Computed values

Calculations on UMn₅P₃ (Pnma) with r²SCAN yield an energy above the convex hull of 0.0 meV/atom, an energy of cohesion of 4.23 eV per atom, a N(E_F) of 0.49 per eV per atom, an unenhanced Sommerfeld coefficient γ of 10.44 mJ/(mol K²), a ρ of 7.97 g cm⁻³ and a SOC-corrected formation energy of -0.702 eV per atom. Calculations on Cr4PtGa17 (F-43m) with r²SCAN yield an energy above the convex hull of 39 meV/atom, an energy of cohesion of 3.22 eV per atom, a N(E_F) of 0.37 per eV per atom, an unenhanced Sommerfeld coefficient γ of 19.1 mJ/(mol K²), a ρ of 7.28 g cm⁻³ and a SOC-corrected formation energy of -0.137 eV per atom. With r²SCAN, we obtain for Ca₂RhPd₃As₄ (P-4m2) an energy above the convex hull of 82 meV/atom, an energy of cohesion of 4.11 eV per atom, a N(E_F) of 0.57 per eV per atom, an unenhanced Sommerfeld coefficient γ of 13.4 mJ/(mol K²) and a ρ of 7.08 g cm⁻³. Calculations on Ag2CuTeS4 (I-4) with r²SCAN yield an energy above the convex hull of 113 meV/atom, an energy of cohesion of 2.99 eV per atom, a N(E_F) of 0.55 per eV per atom, an unenhanced Sommerfeld coefficient γ of 10.40 mJ/(mol K²), a ρ of 4.84 g cm⁻³ and a SOC-corrected formation energy of -0.023 eV per atom. With r²SCAN, we obtain for ordered Hf₀.₅Zr₁.₅Ag (P4mm) an energy above the convex hull of 0.0 meV/atom, an energy of cohesion of 4.96 eV per atom, a N(E_F) of 0.47 per eV per atom, an unenhanced Sommerfeld coefficient γ of 3.33 mJ/(mol K²), a ρ of 8.76 g cm⁻³ and a SOC-corrected formation energy of -0.102 eV per atom. With r²SCAN, we obtain for Rb₆Ag₂O (P6₃mc) an energy above the convex hull of 80 meV/atom, an energy of cohesion of 1.74 eV per atom, a N(E_F) of 0.40 per eV per atom, an unenhanced Sommerfeld coefficient γ of 8.55 mJ/(mol K²) and a ρ of 3.20 g cm⁻³. With r²SCAN, we obtain for HfZrZn (Fmmm) an energy above the convex hull of 35 meV/atom, an energy of cohesion of 4.69 eV per atom, a N(E_F) of 0.77 per eV per atom, an unenhanced Sommerfeld coefficient γ of 5.43 mJ/(mol K²), a ρ of 9.46 g cm⁻³ and a SOC-corrected formation energy of -0.181 eV per atom. Calculations on Ca₄PtAg₂ (R-3m) with r²SCAN yield an energy above the convex hull of 94 meV/atom, an energy of cohesion of 3.26 eV per atom, a N(E_F) of 0.54 per eV per atom, an unenhanced Sommerfeld coefficient γ of 8.89 mJ/(mol K²), a ρ of 5.04 g cm⁻³ and a SOC-corrected formation energy of -0.421 eV per atom. Calculations on ZrTi₅ (C2/c) with r²SCAN yield an energy above the convex hull of 28 meV/atom, an energy of cohesion of 4.82 eV per atom, a N(E_F) of 0.77 per eV per atom, an unenhanced Sommerfeld coefficient γ of 10.86 mJ/(mol K²) and a ρ of 5.03 g cm⁻³. Calculations on Mg₁₄ZnAl (P-6m2) with r²SCAN yield an energy above the convex hull of 29 meV/atom, an energy of cohesion of 1.80 eV per atom, a N(E_F) of 0.36 per eV per atom, an unenhanced Sommerfeld coefficient γ of 13.8 mJ/(mol K²) and a ρ of 2.10 g cm⁻³. With r²SCAN, we obtain for LaGa₂Al (C2/m) an energy above the convex hull of 0.0 meV/atom, an energy of cohesion of 3.97 eV per atom, a N(E_F) of 0.16 per eV per atom, an unenhanced Sommerfeld coefficient γ of 1.52 mJ/(mol K²) and a ρ of 5.83 g cm⁻³. With r²SCAN, we obtain for TiPdAuAl (F-43m) an energy above the convex hull of 78 meV/atom, an energy of cohesion of 4.57 eV per atom, a N(E_F) of 0.56 per eV per atom, an unenhanced Sommerfeld coefficient γ of 5.24 mJ/(mol K²), a ρ of 10 g cm⁻³ and a SOC-corrected formation energy of -0.643 eV per atom. Calculations on CaRhSn (P4/nmm) with r²SCAN+rVV10 yield an energy above the convex hull of 21 meV/atom, an energy of cohesion of 4.57 eV per atom, a N(E_F) of 0.55 per eV per atom, an unenhanced Sommerfeld coefficient γ of 3.90 mJ/(mol K²), a ρ of 6.33 g cm⁻³ and a SOC-corrected formation energy of -0.732 eV per atom. In experiments on Gd2Co17 (R-3m), the density is 8.881 g/cm³ (Th2Zn17 type, X-ray density). With r²SCAN, we obtain for Gd2Co17 (R-3m) an energy above the convex hull of 0.0 meV/atom, an energy of cohesion of 4.71 eV per atom, a N(E_F) of 0.85 per eV per atom, an unenhanced Sommerfeld coefficient γ of 38.2 mJ/(mol K²) and a ρ of 9.11 g cm⁻³. Calculations on Mg3InTe4 (I-42m) with r²SCAN+rVV10 yield an energy above the convex hull of 115 meV/atom, an energy of cohesion of 3.03 eV per atom, a N(E_F) of 0.43 per eV per atom, an unenhanced Sommerfeld coefficient γ of 8.08 mJ/(mol K²), a ρ of 4.12 g cm⁻³ and a SOC-corrected formation energy of -0.758 eV per atom. Calculations on Ti₅RhGa₆ (Immm) with r²SCAN yield an energy above the convex hull of 94 meV/atom, an energy of cohesion of 4.32 eV per atom, a N(E_F) of 0.67 per eV per atom, an unenhanced Sommerfeld coefficient γ of 19.0 mJ/(mol K²) and a ρ of 6.92 g cm⁻³. Calculations on Pd₈SnAs₂ (C2/m) with r²SCAN yield an energy above the convex hull of 40 meV/atom, an energy of cohesion of 4.20 eV per atom, a N(E_F) of 0.42 per eV per atom, an unenhanced Sommerfeld coefficient γ of 10.8 mJ/(mol K²), a ρ of 10.49 g cm⁻³ and a SOC-corrected formation energy of -0.395 eV per atom. With r²SCAN, we obtain for Ti₅Pt₃ (P6₃/mcm) an energy above the convex hull of 14 meV/atom, an energy of cohesion of 5.91 eV per atom, a N(E_F) of 0.64 per eV per atom, an unenhanced Sommerfeld coefficient γ of 12.00 mJ/(mol K²), a ρ of 10.48 g cm⁻³ and a SOC-corrected formation energy of -0.861 eV per atom. Calculations on Zr₄RhCu (I422) with r²SCAN yield an energy above the convex hull of 12 meV/atom, an energy of cohesion of 5.71 eV per atom, a N(E_F) of 1.07 per eV per atom, an unenhanced Sommerfeld coefficient γ of 15.12 mJ/(mol K²) and a ρ of 7.61 g cm⁻³. Calculations on Hf₃Fe₂Ga₄ (C2/m) with r²SCAN yield an energy above the convex hull of 63 meV/atom, an energy of cohesion of 4.81 eV per atom, a N(E_F) of 0.39 per eV per atom, an unenhanced Sommerfeld coefficient γ of 8.28 mJ/(mol K²), a ρ of 10.39 g cm⁻³ and a SOC-corrected formation energy of -0.392 eV per atom. With r²SCAN, we obtain for Pd₅SnBi (P4/mmm) an energy above the convex hull of 34 meV/atom, an energy of cohesion of 4.09 eV per atom, a N(E_F) of 0.30 per eV per atom, an unenhanced Sommerfeld coefficient γ of 4.90 mJ/(mol K²), a ρ of 11.33 g cm⁻³ and a SOC-corrected formation energy of -0.340 eV per atom. With r²SCAN, we obtain for ordered ScSe₀.₂S₀.₈ (R-3m) an energy above the convex hull of 33 meV/atom, an energy of cohesion of 5.50 eV per atom, a N(E_F) of 0.59 per eV per atom, an unenhanced Sommerfeld coefficient γ of 2.78 mJ/(mol K²) and a ρ of 3.94 g cm⁻³. With r²SCAN, we obtain for Zr4FeCo (I422) an energy above the convex hull of 81 meV/atom, an energy of cohesion of 5.43 eV per atom, a N(E_F) of 0.75 per eV per atom, an unenhanced Sommerfeld coefficient γ of 10.62 mJ/(mol K²) and a ρ of 7.08 g cm⁻³. With r²SCAN, we obtain for Sc₆Co₂As (Immm) an energy above the convex hull of 82 meV/atom, an energy of cohesion of 4.47 eV per atom, a N(E_F) of 0.60 per eV per atom, an unenhanced Sommerfeld coefficient γ of 12.78 mJ/(mol K²) and a ρ of 4.42 g cm⁻³. Calculations on NiRuIr (Ama2) with r²SCAN yield an energy above the convex hull of 66 meV/atom, an energy of cohesion of 5.99 eV per atom, a N(E_F) of 1.22 per eV per atom, an unenhanced Sommerfeld coefficient γ of 8.64 mJ/(mol K²), a ρ of 15.24 g cm⁻³ and a SOC-corrected formation energy of 0.022 eV per atom. Calculations on PaRh3H (Pm-3m) with r²SCAN yield an energy above the convex hull of 0.0 meV/atom, an energy of cohesion of 5.76 eV per atom, a N(E_F) of 0.70 per eV per atom, an unenhanced Sommerfeld coefficient γ of 8.25 mJ/(mol K²), a ρ of 13.31 g cm⁻³ and a SOC-corrected formation energy of -0.780 eV per atom. With r²SCAN, we obtain for AgSeF₆ (Fm-3m) an energy above the convex hull of 74 meV/atom, an energy of cohesion of 2.89 eV per atom, a N(E_F) of 0.16 per eV per atom, an unenhanced Sommerfeld coefficient γ of 2.96 mJ/(mol K²) and a ρ of 3.51 g cm⁻³. Calculations on CeSbOS₂ (P2₁/m) with r²SCAN+rVV10 yield an energy above the convex hull of 0.0 meV/atom, an energy of cohesion of 5.15 eV per atom, a N(E_F) of 0.66 per eV per atom, an unenhanced Sommerfeld coefficient γ of 7.85 mJ/(mol K²), a ρ of 5.54 g cm⁻³ and a SOC-corrected formation energy of -1.915 eV per atom. Calculations on YZn₃Si (I4mm) with r²SCAN yield an energy above the convex hull of 0.0 meV/atom, an energy of cohesion of 3.11 eV per atom, a N(E_F) of 0.18 per eV per atom, an unenhanced Sommerfeld coefficient γ of 2.10 mJ/(mol K²) and a ρ of 6.06 g cm⁻³. With r²SCAN, we obtain for Sc₃CrPd₁₂ (P4/mmm) an energy above the convex hull of 7 meV/atom, an energy of cohesion of 4.73 eV per atom, a N(E_F) of 0.71 per eV per atom, an unenhanced Sommerfeld coefficient γ of 26.6 mJ/(mol K²) and a ρ of 9.82 g cm⁻³. With r²SCAN, we obtain for La₂YSn₇ (Cmmm) an energy above the convex hull of 12 meV/atom, an energy of cohesion of 4.11 eV per atom, a N(E_F) of 0.39 per eV per atom, an unenhanced Sommerfeld coefficient γ of 9.1 mJ/(mol K²), a ρ of 7.04 g cm⁻³ and a SOC-corrected formation energy of -0.631 eV per atom. With r²SCAN, we obtain for SrMgCu₂ (P6₃/mmc) an energy above the convex hull of 55 meV/atom, an energy of cohesion of 2.87 eV per atom, a N(E_F) of 0.45 per eV per atom, an unenhanced Sommerfeld coefficient γ of 4.24 mJ/(mol K²) and a ρ of 4.32 g cm⁻³.